Simulation summary

Formula	Symmetry	Method	Remark	Result
TlBiSe2 (thallium bismuth selenide)	R-3m, rhombohedral	r2SCAN+rVV10	-	unit cell volume (hexagonal axes, 12 atoms) 353.8 Å³; volume per atom 29.48 Å³
β1-NiZn	P4/mmm, tetragonal	LAK	-	unit-cell volume (2 atoms) 24.47 Å³
Si (silicon)	P63/mmc, hexagonal	PBEsol	-	cell volume (4 atoms) 56.13 Å³; volume per atom 14.03 Å³
GeSSe	P3m1	r2SCAN+rVV10	-	unit cell volume 64.01 Å³; number of atoms in the cell 3
Cd4Te3S	Pm-3m, cubic	PBEsol	-	conventional cell volume 201.1 Å³; number of formula units Z 1; volume per atom 25.14 Å³
Mg2ZrRh4Ge	P4/mmm, tetragonal	HSE06	-	unit cell volume 118.5 Å³; number of formula units Z 1; volume per atom 14.81 Å³
GeSnO4	Cmmm, orthorhombic	rigid-ion Morse (force field)	-	volume of the conventional unit cell 127.6 Å³; number of formula units Z 2
Mn2CoSn	F-43m, cubic	PBEsol	doubtful	volume of the unit cell (Z = 4) 207.2 Å³; volume per atom 12.95 Å³
InSeBr (indium selenide bromide)	P21/m, monoclinic	rev-vdW-DF2	-	unit cell volume 170.6 Å³; number of formula units Z 2
Li2PtP2	P4/mbm, tetragonal	r²SCAN	-	unit cell volume 149.4 Å³; number of formula units Z 2; volume per atom 14.94 Å³
BaNiO2	P3121, trigonal	PBEsol	-	cell volume V 189.3 Å³; number of formula units Z 3
Li4Pu3HfS8	R-3m, rhombohedral	r²SCAN	-	volume of the conventional unit cell (hexagonal axes) 987.4 Å³; number of atoms in the cell 48